Simulation summary

- Ca2FeCrO6 [P2_1/c, #14]: r²SCAN+U unit cell volume (Z = 2) 215.6 Å³
- AlBP2 [R3m, #160]: DFT (r2SCAN) unit cell volume (hexagonal axes) 191.9 Å³, number of atoms in the cell 12
- Ruddlesden-Popper Sr3Fe2O6 [I4/mmm, #139]: rigid-ion Morse (force field) unit cell volume (Z = 2) 306.8 Å³, volume per atom 13.95 Å³
- PaRu2Al [Fm-3m, #225]: DFT (r2SCAN) unit cell volume 274.7 Å³, number of atoms in the cell 16
- Rb2PdBr3I [Amm2, #38]: hybrid DFT (HSE06) unit cell volume (14 atoms) 571.5 Å³
- Sr2Mg2Bi3 [C2/m, #12]: r²SCAN+rVV10 unit cell volume (28 atoms) 917.3 Å³, volume per atom 32.76 Å³
- MgPb4SnSe6 [P2/m]: DFT-PBE unit cell volume 338.2 Å³, number of formula units Z 1
- Ca2Al2Te5 [P-3m1, #164]: rev-vdW-DF2 unit cell volume (9 atoms) 295.5 Å³
- CsSnCl2Br perovskite [P4/mmm, #123]: MS2 unit cell volume 180.7 Å³, number of formula units Z 1
- SrZrRhAl [F-43m, #216]: vdW-DF-cx unit cell volume (Z = 4) 308.8 Å³, volume per atom 19.30 Å³
- Au7Cu [I4/mmm, #139]: DFT (r2SCAN) unit cell volume (16 atoms) 269.7 Å³
- Ti2AlO4 [Fd-3m]: DFT-PBEsol unit cell volume (56 atoms) 565.5 Å³, volume per atom 10.10 Å³
- AlSCl [P213]: DFT (r2SCAN) unit cell volume (48 atoms) 1226 Å³, volume per atom 25.54 Å³
- BaMg4Sn2Si [P4/mmm, #123]: SCAN+rVV10 unit cell volume (Z = 1) 206.2 Å³, volume per atom 25.78 Å³
- LaAsO4 [I41/a]: hybrid DFT (HSE06) unit cell volume 318.5 Å³, number of formula units Z 4
- SiGe7 [P-43m, #215]: Tersoff (force field) unit cell volume 178.2 Å³, number of formula units Z 1
- CsIBr [Cm, #8]: DFT (r2SCAN) unit cell volume (Z = 4) 640.0 Å³
- Cu3TaTe2S2 [Cmm2, #35]: hybrid DFT (HSE06) unit cell volume 391.4 Å³, number of atoms in the cell 16, volume per atom 24.46 Å³
- LiSr3Ca2YMg11N12 [Cm, #8]: DFT (r2SCAN) unit cell volume 811.8 Å³, number of atoms in the cell 60, volume per atom 13.53 Å³
- Ni2AuSi [P4/mmm, #123]: DFT (LDA) unit cell volume (4 atoms) 48.23 Å³
- PrRhS3 [Pnma, #62]: DFT (r2SCAN) unit cell volume (Z = 4) 394.8 Å³
- Ca2SnSe2S [Imm2, #44]: DFT (LDA) unit cell volume (Z = 2) 290.3 Å³, volume per atom 24.19 Å³
- CsGeFBr2 [P2_1/m, #11]: DFT-PBEsol unit cell volume 288.9 Å³, number of atoms in the cell 10
- 1T-zirconium ditelluride: DFT-PBE unit cell volume 96.57 Å³, number of formula units Z 1, volume per atom 32.19 Å³